We ran HSE06 on Hg2Cd4Se2TeS3 [C2] and found that its unit cell volume (24 atoms) is 678.9 Å³.

When RuSF2 [Pc] is calculated with r2SCAN+rVV10, the unit cell volume (64 atoms) is 942.7 Å³ and the volume per atom is 14.73 Å³.

When EuKGeS4 [P21] is calculated with PBE, the unit cell volume is 382.1 Å³ and the number of atoms in the cell is 14.

When NiAs-type magnesium selenide is calculated with HSE06, the unit cell volume (4 atoms) is 81.96 Å³.

We ran Tersoff (force field) on germanium (Ge) and found that its unit cell volume is 181.0 Å³ and its number of atoms in the cell is 8.

When MnP-type zirconium monotelluride is calculated with PET-OMAD-S (machine-learned potential), the unit cell volume is 190.7 Å³ and the number of atoms in the cell is 8.

When Zn4Ni3Ta3K6As10 [P-4m2] is calculated with r2SCAN+rVV10, the unit cell volume is 579.3 Å³ and the number of atoms in the cell is 26.

We ran r2SCAN+rVV10 on arsenic(III) selenide (As2Se3) [C2/m] and found that its unit cell volume is 483.6 Å³ and its number of atoms in the cell is 20.

We ran PBEsol on W2SrBaO6 [P4/mmm] and found that its unit cell volume is 128.2 Å³ and its number of formula units Z is 1.

When UCaBa2O6 [P21/c] is calculated with HSE06, the unit cell volume is 325.8 Å³ and the number of atoms in the cell is 20.

We ran r2SCAN+rVV10 on Sn3CsBr7 [C2/m] and found that its unit cell volume (22 atoms) is 724.2 Å³.

When AgLiB2C2 [P-3m1] is calculated with SevenNet-l3i5 (machine-learned potential) (remark: doubtful: it relaxed to a cell whose proportions differ from the given one's by over 8%), the unit cell volume (Z = 1) is 55.01 Å³ and the volume per atom is 9.169 Å³.